Computed values

With GFN1-xTB (tight binding), we obtain for trigonal Ti6O in P-31m a unit cell volume of 110.8 Å³ and a number of formula units Z of 1.

Calculations on Ni2Ti2P3F3 in R3 with DFT-PBE yield a unit cell volume (hexagonal axes) of 525.3 Å³ and a number of formula units Z of 3.

Calculations on SrGa4 in I4/mmm with DFT-PBE yield a unit cell volume of 218.2 Å³ and a number of atoms in the cell of 10.

With r2SCAN+rVV10, we obtain for monoclinic Cs2NaCuSe6 in C2 a unit cell volume (20 atoms) of 616.0 Å³.

Calculations on orthorhombic Sr2CaAlO4F in Ima2 with HSEsol yield a unit cell volume of 468.4 Å³, a number of formula units Z of 4 and a volume per atom of 13.01 Å³.

With DFT-r2SCAN, we obtain for RbKNa2Li12Si4O16 in I4/m a unit cell volume of 755.3 Å³ and a number of atoms in the cell of 72.

With DFT-r2SCAN, we obtain for trigonal Pb4Zn4Se7Te in P3m1 a unit cell volume (16 atoms) of 484.9 Å³.

With PET-OMAD-S+D3(BJ) (machine-learned potential), we obtain for monoclinic BF2 in P21/c a unit cell volume (12 atoms) of 168.4 Å³ and a volume per atom of 14.03 Å³.

With r2SCAN+U, we obtain for VWF6 in R-3 a unit cell volume (hexagonal axes) of 326.6 Å³ and a number of formula units Z of 3.

With rev-vdW-DF2, we obtain for tetragonal PbSnO2Br2 in P4mm a unit cell volume of 124.0 Å³ and a number of atoms in the cell of 6.

With DFT-r2SCAN, we obtain for tetragonal Hf2Au in I4/mmm a unit cell volume (Z = 2) of 121.7 Å³ and a volume per atom of 20.29 Å³.

Calculations on KBrF in I4/mmm with DFT-HSE06 yield a unit cell volume (Z = 4) of 295.7 Å³ and a volume per atom of 24.64 Å³.

With DFT-r2SCAN, we obtain for monoclinic Ca2MgN2 in C2/m a unit cell volume of 347.2 Å³ and a number of atoms in the cell of 20.

With DFT-r2SCAN, we obtain for hexagonal DySH in P-6m2 a unit cell volume of 45.09 Å³ and a number of atoms in the cell of 3.

With SevenNet-l3i5 (machine-learned potential), we obtain for ZnHfO3 in R3c a unit cell volume (hexagonal axes) of 356.6 Å³, a number of atoms in the cell of 30 and a volume per atom of 11.89 Å³.

With DFT-r2SCAN, we obtain for monoclinic Cu5Sn4 in C2/m a unit cell volume of 631.4 Å³ and a number of atoms in the cell of 36.

With MACE-MPA-0 (machine-learned potential), we obtain for orthorhombic Ce2Ru2Al in Cmce a unit cell volume of 407.4 Å³, a number of atoms in the cell of 20 and a volume per atom of 20.37 Å³.

With TPSS, we obtain for rhombohedral Ta2WN3 in R32 a unit cell volume (hexagonal axes) of 192.7 Å³ and a number of atoms in the cell of 18.

Calculations on rhombohedral Rb3K3TeS2Se3 in R3 with PET-OMat-S (machine-learned potential) yield a unit cell volume (hexagonal axes) of 1383 Å³, a number of formula units Z of 3 and a volume per atom of 38.41 Å³.

With DFT-HSE06, we obtain for orthorhombic Gd9ZnGa2 in Cmmm a unit cell volume (Z = 2) of 706.8 Å³.

With r2SCAN+rVV10, we obtain for trigonal Be2(CO3)Br2 in P321 a unit cell volume of 137.9 Å³ and a number of atoms in the cell of 8.

Calculations on tetragonal Cu2ZnTiSe4 in I-42m with DFT-r2SCAN yield a unit cell volume (16 atoms) of 351.4 Å³ and a volume per atom of 21.96 Å³.

Calculations on orthorhombic Sr2Cu2O5 in Pbam with DFT-r2SCAN yield a unit cell volume of 220.7 Å³, a number of formula units Z of 2 and a volume per atom of 12.26 Å³.

Calculations on tetragonal HfCu2Zn in P4/mmm with BEEF-vdW yield a unit cell volume (4 atoms) of 61.20 Å³ and a volume per atom of 15.30 Å³.